Crystal, Space group, Method, Density of states at the Fermi level [per eV per atom]
CaMg2Au4Zn, "R-3m, No. 166", r2SCAN, 0.29
KCuCrSe2S, "P21/m, No. 11", r2SCAN, 0.28
Fe2Pd3Pt3, "Pmmm, No. 47", r2SCAN, 0.62
Ti2FeCo, "P4/mmm, No. 123", r2SCAN, 0.43
Ag4Se2S, C2/m, r2SCAN, 0.15
HfPtZn2, Cmcm, r2SCAN, 0.28
ZrNb2Ru5B2, "Cmmm, No. 65", r2SCAN, 0.24
Nb2Mn3Si, "P63/mmc, No. 194", r2SCAN, 0.83
TaNiRuPd, "Pmmm, No. 47", r2SCAN, 0.54
Li4La3Ge4, "Immm, No. 71", r2SCAN, 0.28
Y2Ru5GeB2, "P4/mbm, No. 127", r2SCAN, 0.72
ZrNi2B2, "I4/mmm, No. 139", r2SCAN, 0.55
Y5Zn2Ga, I4/mcm, r2SCAN, 0.66
ThB12, "Fm-3m, No. 225", r2SCAN, 0.12
LaZrSb, "P4/nmm, No. 129", r2SCAN+rVV10, 0.54
LaMgIn, P-62m, r2SCAN, 0.14
CuGaO2, I-42d, r2SCAN, 0.18
skutterudite RhP3, -, r2SCAN, 0.052
Er5Pt4, "Pnma, No. 62", r2SCAN, 0.62
Cs3Y2ThS6, "C2/m, No. 12", r2SCAN+rVV10, 0.32
CeMgPd5P2, P4/mmm, r2SCAN, 0.24
SrEuMnO4, "I4mm, No. 107", r2SCAN+U, 0.76
Ca2LaAu2, "Pmmn, No. 59", r2SCAN, 0.77
TiTa3W4, "Immm, No. 71", r2SCAN, 0.92